DFT results

Formula	Symmetry	Theory	Energy above the convex hull [meV atom⁻¹]	Cohesive energy [eV atom⁻¹]	Electronic density of states at the Fermi level N(E<sub>F</sub>) [per eV per atom]	γ<sub>bare</sub> [mJ/(mol K²)]	Density ρ [g/cm^3]	E<sub>form</sub> (SOC) [eV atom⁻¹]
ordered NbW<sub>0.5</sub>Mo<sub>0.5</sub>	F-43m	r2SCAN	25	6.69	0.58	2.76	11.58	-0.064
CaAgSn	P-6m2	r2SCAN	14	3.29	0.21	1.50	6.01	-0.553